Calculated properties

compound	symmetry	case	functional	remark	result
Ni4Ir3 intermetallic	I4/mmm	(101) facet, half a layer of Ni termination above half a layer of Ir, half a layer of Ni, Ir, Ni and Ni	DFT-r2SCAN	-	tensile surface stress averaged over directions 1.8 N/m
C10H10Cl6N2O2U	P-1	-	r²SCAN+rVV10	-	field gradient Vzz (N) 1.81 ×10²¹ V/m²; field gradient's asymmetry (N) 0.73; quadrupole coupling size (N) 0.895 MHz; highest NQR line (N) 0.835 MHz; field gradient Vzz (U) 73.1 ×10²¹ V/m²; field gradient's asymmetry (U) 0.13
Sr10Bi4O3	I4/mmm	(101) surface, ending in half a plane of SrO over Sr, SrO and Sr	r²SCAN+rVV10	-	tensile surface stress averaged over directions 1.3 N/m
yttrium gallium iodide YGaI4	C2/m	neutral antisite Y on the Ga sublattice, 36-atom cell, chemical potentials of the pure elements	DFT (LDA)	doubtful: it includes the strain energy of another functional's geometry	formation energy -1.38 eV
tetragonal CdZnTe2(100) [zincblende (110)] with a perovskite CaSnO3(100) overlayer	-	-	r²SCAN+rVV10 with HSE06 band edges	-	valence offset (film less substrate) -2.32 eV; conduction offset (film less substrate) 0.36 eV
chlormanganokalite (potassium hexachloromanganate(II))	-	-	r²SCAN+U+rVV10	-	theoretical band gap 4.68 eV
Cr3SBr4Cl3	P3m1	-	r²SCAN+U+rVV10	-	quadrupole coupling size (S) 6.56 MHz; highest NQR line (S) 3.28 MHz; field gradient Vzz (Cl) -13.8 ×10²¹ V/m²; field gradient's asymmetry (Cl) 0.50; quadrupole coupling size (Cl) 27.3 MHz; highest NQR line (Cl) 14.2 MHz
calcium nickel rhodium antimonide Ca2Ni4RhSb3	P-4m2	-	DFT-r2SCAN	-	elastic constant (C11) 142 GPa; elastic constant (C12) 51.9 GPa; elastic constant (C13) 96.6 GPa; elastic constant (C33) 151 GPa; elastic constant (C66) 27.4 GPa
palladium ruthenium oxide PdRuO4	Cmmm	-	DFT-r2SCAN	-	unscreened plasma energy of free electrons 2.17 eV; least unscreened plasma energy over polarisations 1.91 eV; lowest plasmon 8.47 eV; sunlight absorbed by an opaque piece 57 %; daylight through a 10 nm film 28 %; width of hyperbolic range 0.01 eV
potassium sodium thallium fluoride KNa2TlF6	R3	-	DFT-r2SCAN	-	hole mass (in the ab plane) 37 m_e; hole mass (along c) 48 m_e
CaScPd intermetallic	P4/nmm	-	DFT-r2SCAN	-	resistivity times mean free path along worst axis 21.6 ×10⁻¹⁶ Ω m²
barium strontium ruthenium oxide Ba2SrRuO6	I4/m	-	DFT-r2SCAN	-	mean phonon frequency 269 cm-1; Debye temperature of the mean phonon frequency 517 K; widest phonon gap 71 cm-1; zero point energy 50.1 meV/atom; isochoric specific heat at 298 K 0.375 J/(g K)